Cr2MoC [Cmcm, orthorhombic]
functional: r²SCAN
unit cell volume: 167.6 Å³
number of formula units Z: 4

OsGaO4 [P21/c]
functional: r²SCAN
unit cell volume: 125.4 Å³
number of atoms in the cell: 12

GaLi3 [Fm-3m, cubic]
functional: r²SCAN
unit cell volume (Z = 4): 255.3 Å³

CsNi3In5 [P6/mmm]
functional: r2SCAN+rVV10
unit cell volume (Z = 1): 229.1 Å³

CrK2CsF6 [Fm-3m, cubic]
functional: PBE+U
unit cell volume: 835.2 Å³
number of formula units Z: 4

ZnHfAs2 [I-42d, tetragonal]
functional: r2SCAN+rVV10
unit cell volume: 398.6 Å³
number of formula units Z: 4

Ti4ScB6C2 [R-3m, rhombohedral]
functional: r²SCAN
unit cell volume (hexagonal axes, Z = 3): 365.4 Å³
volume per atom: 9.370 Å³

Cs2InSbCl6 [R-3]
functional: r²SCAN
unit cell volume (hexagonal axes, Z = 3): 1048 Å³